According to PET-OMat-S (machine-learned potential), YbCuAs₂ (P4/nmm, No. 129) has a unit cell volume (Z = 2) of 146.0 Å³. According to DFT-r2SCAN, Ru₂TaGe (I4/mmm, No. 139) has a unit cell volume of 117.2 Å³, a number of atoms in the cell of 8 and a volume per atom of 14.65 Å³. At the DFT-r2SCAN level, GaAlN₂ (Pmm2, No. 25) shows a unit cell volume of 130.9 Å³, a number of atoms in the cell of 12 and a volume per atom of 10.91 Å³. According to GAM, ScCsTe2O8 (P-3m1) has a volume of the conventional unit cell of 256.1 Å³ and a number of formula units Z of 1. At the PET-OMat-S (machine-learned potential) level, Pb₂TeSe (Pmc2₁, No. 26) shows a volume of the conventional unit cell of 268.3 Å³ and a number of formula units Z of 2. According to r2SCAN+rVV10, MgIn₂SnAs₄ (I4̄2m, No. 121) has a cell volume of 443.7 Å³, a number of formula units Z of 2 and a volume per atom of 27.73 Å³. At the DFT-r2SCAN level, Nd₃NiTe (P2₁/m, No. 11) shows a volume of the conventional unit cell (Z = 2) of 287.6 Å³ and a volume per atom of 28.76 Å³. At the DFT-PBE level, In₂GaP₃ (I4̄m2, No. 119) shows a conventional cell volume of 294.0 Å³ and a number of formula units Z of 2.